Calculated properties

Calculations on BaCa8As2P4 (No. 1) with WC (remark: doubtful: it includes the strain energy of another functional's geometry) yield an energy of mixing from BaCa8As6 and BaCa8P6 in the R-3 structure of 1.527 meV/atom.